Calculated properties

- NaScTe2 in R-3m, (10-11) facet: r²SCAN surface energy per unit area 0.44 J/m2
- Cr5Ga in P-3m1, (10-13) surface: r²SCAN surface energy per unit area 2.38 J/m2
- C40 TaGe2 in P6_422, (0001) facet, TaGe2 termination above TaGe2: r²SCAN surface energy per unit area 1.85 J/m2
- Cs2WS4 in Pnma, (111) facet: r²SCAN+rVV10 surface energy per unit area 0.26 J/m2
- Mn2FeCo in I4/mmm, (100) facet, 6.9 Å film: MACE-MPA-0 (machine-learned potential) surface energy per unit area 2.43 J/m2
- Ag4GaTa3O12 in P2_1/m, (010) facet: r²SCAN surface energy per unit area 0.91 J/m2
- Ga2GeSe in I-42d, (110) surface, 10.1 Å film: optB86b-vdW (remark: doubtful: it includes the strain energy of another functional's geometry) surface energy per unit area 0.67 J/m2
- Ti4Al2ON in P-3m1, (10-10) facet: r²SCAN surface energy per unit area 1.70 J/m2
- Ba2LuOsO6 in Fm-3m, (110) facet: r²SCAN surface energy per unit area 1.60 J/m2
- Ti3Zn2O in P4_132, (110) facet: r²SCAN+rVV10 surface energy per unit area 2.31 J/m2
- ScPtGe in Pnma, (201) facet: r²SCAN surface energy per unit area 1.47 J/m2
- CuS2O7 in C2/c, (100) facet: r²SCAN+U+rVV10 surface energy per unit area 0.27 J/m2
- CsPrZnSe3 in Cmcm, (041) facet: r²SCAN+rVV10 surface energy per unit area 0.46 J/m2
- NaZn(SO4)F in C2/c, (110) surface, ending in O over NaSO: r²SCAN surface energy per unit area 0.46 J/m2
- MnAl in Pmma, (100) facet: r²SCAN surface energy per unit area 1.56 J/m2
- Tc3Co in Pmmn, (010) facet: r²SCAN surface energy per unit area 2.64 J/m2